First-principles data

formula & symmetry & theory & result \\
\hline
orthorhombic Sc$_6$RuCu$_5$ & Cmmm, orthorhombic & r2SCAN meta-GGA & N_3d(E$_F$) of Sc in states/(eV·Sc atom) 0.80; N_4d(E$_F$) of Ru in states/(eV·Ru atom) 0.35; N_3d(E$_F$) of Cu in states/(eV·Cu atom) 0.13 \\
orthorhombic BaAg$_2$AlS$_4$ & I222, orthorhombic & r2SCAN meta-GGA & N_4d(E$_F$) of Ag in states/(eV·Ag atom) 0.39; N_5d(E$_F$) of Ba in states/(eV·Ba atom) 0.054; N_3p(E$_F$) of Al in states/(eV·Al atom) 0.039; N_3p(E$_F$) of S in states/(eV·S atom) 0.56 \\
tetragonal ordered Hf$_{0.5}$Ti$_{0.5}$Mn & P4/mmm, tetragonal & r2SCAN meta-GGA & N_5d(E$_F$) of Hf in states/(eV·Hf atom) 0.83; N_3d(E$_F$) of Ti in states/(eV·Ti atom) 1.05; N_3d(E$_F$) of Mn in states/(eV·Mn atom) 0.88 \\
Li4MgPt2Zn & P-4m2 & r2SCAN meta-GGA & N_5d(E$_F$) of Pt in states/(eV·Pt atom) 0.13; N_3d(E$_F$) of Zn in states/(eV·Zn atom) 0.007 \\
hexagonal Sr$_2$Rh$_{12}$As$_7$ & P$\bar{6}$, hexagonal & r2SCAN meta-GGA & N_4d(E$_F$) of Sr in states/(eV·Sr atom) 0.23; N_4d(E$_F$) of Rh in states/(eV·Rh atom) 0.80; N_4s(E$_F$) of As in states/(eV·As atom) 0.050; N_4p(E$_F$) of As in states/(eV·As atom) 0.25 \\
cubic La$_3$BiO & Pm$\bar{3}$m, cubic & r2SCAN+rVV10 & N_5d(E$_F$) of La in states/(eV·La atom) 1.26; N_4f(E$_F$) of La in states/(eV·La atom) 0.21; N_6s(E$_F$) of Bi in states/(eV·Bi atom) 0.018; N_6p(E$_F$) of Bi in states/(eV·Bi atom) 0.21; N_2p(E$_F$) of O in states/(eV·O atom) 0.12 \\
Co4NiIr4 & I4/mmm & r2SCAN meta-GGA & N_3d(E$_F$) of Co in states/(eV·Co atom) 1.09; N_3d(E$_F$) of Ni in states/(eV·Ni atom) 0.70; N_5d(E$_F$) of Ir in states/(eV·Ir atom) 0.83 \\
hexagonal LiNb$_2$B$_6$ & P6/mmm, hexagonal & r2SCAN meta-GGA & N_4d(E$_F$) of Nb in states/(eV·Nb atom) 0.57; N_2p(E$_F$) of B in states/(eV·B atom) 0.12 \\
cubic Nb$_6$PtSb & Pm$\bar{3}$, cubic & r2SCAN meta-GGA & N_4d(E$_F$) of Nb in states/(eV·Nb atom) 1.50; N_5d(E$_F$) of Pt in states/(eV·Pt atom) 0.79; N_5s(E$_F$) of Sb in states/(eV·Sb atom) 0.039; N_5p(E$_F$) of Sb in states/(eV·Sb atom) 0.30 \\
tetragonal AgAu$_{14}$Al & P4/mmm, tetragonal & r2SCAN meta-GGA & N_4d(E$_F$) of Ag in states/(eV·Ag atom) 0.045; N_5d(E$_F$) of Au in states/(eV·Au atom) 0.11; N_3p(E$_F$) of Al in states/(eV·Al atom) 0.56 \\
rhombohedral Cs$_4$K$_3$BaCl$_8$ & R$\bar{3}$m, rhombohedral & r2SCAN+rVV10 & N_5d(E$_F$) of Ba in states/(eV·Ba atom) 1.61; N_3p(E$_F$) of Cl in states/(eV·Cl atom) 0.015 \\
HfPd9Sn2 & P4/mmm & r2SCAN meta-GGA & N_5d(E$_F$) of Hf in states/(eV·Hf atom) 0.20; N_4d(E$_F$) of Pd in states/(eV·Pd atom) 0.083; N_5s(E$_F$) of Sn in states/(eV·Sn atom) 0.048; N_5p(E$_F$) of Sn in states/(eV·Sn atom) 0.28 \\